r2SCAN meta-GGA predicts that Pd2Zn3 (P-3m1, No. 164) ((0001) in-plane biaxial strain of +1%) has a strain perpendicular to the (0001) plane of -0.705 %.